DFT results

| Crystal | Symmetry | Case | Theory | Result |
|---|---|---|---|---|
| SrZnOS | Cmc2$_{1}$ | - | DFT-r2SCAN | highest phonon frequency 604 cm-1; highest longitudinal phonon frequency at gamma 604 cm-1; mean phonon frequency 230 cm-1; Debye temperature of the mean phonon frequency 441 K; widest phonon gap 82 cm-1; zero point energy 42.7 meV/atom |
| B1 CdO | - | (001) in-plane biaxial strain of +1.2% | DFT-HSE06 | lowest optical phonon at the zone centre (negative if imaginary) 214.5 cm⁻¹ |
| SrCaZnN$_{2}$ | I4mm | - | HSE06 + spin-orbit coupling | undoped Seebeck coefficient (a, 900 K) 176 μV/K; undoped Seebeck coefficient (c, 900 K) -1069 μV/K |
| Sr$_{2}$CuF$_{8}$ | P$\bar{1}$ | - | DFT-r2SCAN | nearest neighbours (Cu–F) 1.75 Å; nearest neighbours (F–F) 1.97 Å; nearest neighbours (Sr–F) 2.44 Å |